r²SCAN with HSE06 band edges run on BaGeTeO6 (P-6c2, no. 188), Sb_Te (remark: further charges may be stable) finished: emission FWHM at room temperature for electron capture in charge state 0 = 0.80 eV
r²SCAN with HSE06 band edges run on ErMoO4Cl (C2/m, no. 12), H_i finished: PL FWHM (300 K, hole capture, initial charge 0) = 0.75 eV
r²SCAN+rVV10 with HSE06 band edges run on Ga2Te3 (Cc, no. 9), Te_Ga, site 4a at 0.03 0.25 0.5 finished: emission FWHM at room temperature for electron capture in charge state 0 = 0.35 eV
r²SCAN with HSE06 band edges run on Pb2SmAl3O8 (Pn-3m, no. 224), Tl_Pb (remark: further charges may be stable; The perfect crystal gains by a distortion that a defect or a carrier set off in another calculation, so it is probably unstable at 0 K, and these numbers are for the undistorted form) finished: emission FWHM at room temperature for electron capture in charge state 0 = 0.67 eV
r²SCAN+rVV10 with HSE06 band edges run on Ba2HfSe2S2 (I4/mmm), Al on Hf's site (remark: further charges may be stable) finished: emission FWHM at room temperature for electron capture in charge state 0 = 0.41 eV
r²SCAN with HSE06 band edges run on SrAl2O4 (P21), interstitial O finished: PL FWHM (300 K, hole capture, initial charge -2) = 0.71 eV
r²SCAN+rVV10 with HSE06 band edges run on SrThBr6 (Pmma, no. 51), Se_Br, site 4i at 0.07 0 0.86 finished: emission FWHM at room temperature for electron capture in charge state 0 = 0.48 eV
r²SCAN with HSE06 band edges run on BaGa4O7 (Pmn2_1, no. 31), Ga_i (remark: further charges may be stable) finished: emission FWHM at room temperature for electron capture in charge state +3 = 0.71 eV
r²SCAN+rVV10 with HSE06 band edges run on InAlTe3 (Cc, no. 9), Sn_In finished: PL FWHM (300 K, hole capture, initial charge 0) = 0.29 eV
r²SCAN with HSE06 band edges run on Ca2Bi2O5 (P2_1/c, no. 14), V_Bi (remark: By its imaginary polar vibration the perfect crystal would distort at 0 K, and these numbers are for the undistorted form) finished: emission FWHM at room temperature for electron capture in charge state -2 = 0.56 eV